First-principles data

[r²SCAN] Nb₂Ta₄Ti₅ [No. 2]: magnitude of ms(Ti) with SOC = 0.50 μ_B, net μ_spin (SOC) = 0.49 μB per formula unit
[r²SCAN] Y6ZnSi2 [Immm]: total magnetic moment per atom = 0.00 μB/atom